Task: estimate the hybrid DFT (HSE06) result for monoclinic La4SiGe3 [Cm].
Answer: density of states N(E) averaged over approximately E_F ± 0.2 eV 0.630 states/eV per atom

Task: estimate the DFT (r2SCAN) result for Cu2FeZr3S8 [R-3m].
Answer: energy above the convex hull 14 meV/atom, cohesive energy 5.10 eV/atom and density ρ 4.28 g/cc

Q: What does r²SCAN with HSE06 band edges give for Cd on the Ge site in chalcopyrite cadmium germanium diphosphide?
A: The no. of unpaired electrons for defect charge 0 is 0.00, the no. of unpaired electrons for defect charge -1 is 1 and the no. of unpaired electrons for defect charge -2 is 0.00.

Task: estimate the DFT (r2SCAN) result for tetragonal Ca2La2CuTi3O12 [P4/mmm].
Answer: computed minimum direct band gap 1.23 eV